First-principles data

compound; space group; theory; reflectance (450 nm) [%]; reflectance (550 nm) [%]; reflectance (633 nm) [%]; reflectance (650 nm) [%]
Ga3Au2Sr2; #12; DFT-r2SCAN; 46; 59; 63; 62